- VCu7Ru (Imm2): MACE-MPA-0 (machine-learned potential) cell volume 225.2 Å³, number of atoms in the cell 18
- WC-type NbN (P-6m2): BLYP cell volume 23.09 Å³, number of formula units Z 1, volume per atom 11.54 Å³
- aluminum chromium titanium nitride AlCr2TiN4 (P4/mmm): r2SCAN meta-GGA cell volume 71.20 Å³, number of formula units Z 1
- PbGePAs (R3m): PBE+D3(BJ) cell volume (hexagonal axes, Z = 3) 345.1 Å³
- barium indium telluride BaIn2Te4 (I422): DFT (PBEsol) cell volume 505.2 Å³, number of atoms in the cell 14
- rock-salt burnt lime (Fm-3m): PET-MAD (a learned potential that was trained on r²SCAN), at its own relaxed structure and not DFT's cell volume 110.5 Å³, number of formula units Z 4
- Ga2S2Te (I41md): revPBE cell volume (20 atoms) 564.7 Å³
- GaAl3Sb2As2 (Amm2): MACE-MPA-0 (machine-learned potential) cell volume (16 atoms) 423.2 Å³
- AgBiCu2F8 (I422): r2SCAN meta-GGA cell volume (Z = 2) 322.3 Å³
- scandium gold germanide ScAuGe (P63mc): PET-MAD-S 1.6 (machine-learned potential) cell volume 112.0 Å³, number of atoms in the cell 6
- NaCe(CO3)2 (Pmc21): r2SCAN meta-GGA cell volume (Z = 2) 234.8 Å³
- CaSnSiO5 (C2/c): r2SCAN meta-GGA cell volume (Z = 4) 392.0 Å³
- niobium vanadium carbide NbV3C4 (Pmm2): DFT (PBEsol) cell volume 94.16 Å³, number of formula units Z 1
- vanadium tin hydride VSnH (P-6m2): AM05 cell volume 37.29 Å³, number of atoms in the cell 3
- nickel niobium selenide NiNb2Se6 (C2/m): r²SCAN+rVV10 cell volume 392.1 Å³, number of formula units Z 2
- strontium tin nitride Sr7Sn3N2 (Cmmm): r2SCAN meta-GGA cell volume 698.4 Å³, number of formula units Z 2
- barium zirconium nitride BaZr4N6 (P21/m): r2SCAN meta-GGA cell volume 342.1 Å³, number of atoms in the cell 22
- TiB2O5 (Amm2): r²SCAN+rVV10 cell volume 166.4 Å³, number of atoms in the cell 16, volume per atom 10.40 Å³
- TiMo2S3Se3 (Cm): HSE06+D3 cell volume 347.0 Å³, number of atoms in the cell 18, volume per atom 19.28 Å³
- Fe-Al-In compound Fe9Al2In (P-3m1): HSE06 hybrid DFT cell volume (Z = 1) 163.2 Å³
- strontium molybdenum oxide Sr3MoO6 (C2/m): DFT-LDA cell volume (20 atoms) 282.8 Å³
- ZrMoP (P-62m): HSE06 hybrid DFT cell volume (9 atoms) 141.4 Å³
- BaSBr (Immm): HSE06 hybrid DFT cell volume (12 atoms) 427.9 Å³
- gallium aluminum arsenide Ga2AlAs3 (I-4m2): GFN1-xTB (tight binding) cell volume 278.6 Å³, number of formula units Z 2, volume per atom 23.21 Å³
- Bi6Al5IrTe6O36 (P321): r2SCAN meta-GGA cell volume (54 atoms) 678.8 Å³
- cesium rubidium hafnium fluoride CsRbHfF6 (Cc): r2SCAN meta-GGA cell volume (36 atoms) 601.6 Å³, volume per atom 16.71 Å³
- Al-Cu compound AlCu (Pm-3m): DFT (PBE) cell volume 26.79 Å³, number of formula units Z 1
- MgTiSb2O6 (R3m): r2SCAN meta-GGA cell volume (hexagonal axes) 399.3 Å³, number of atoms in the cell 30
- Ca3Rh3SiAs2 (P-62m): r2SCAN meta-GGA cell volume 163.8 Å³, number of atoms in the cell 9
- blue gold (AuIn2): r2SCAN meta-GGA cell volume (Z = 4) 283.1 Å³
- BeSi2O5 (P2/c): r2SCAN meta-GGA cell volume (Z = 4) 371.2 Å³
- Bi4SbO4Br (C2/m): PBE+D3(BJ) cell volume (Z = 2) 409.2 Å³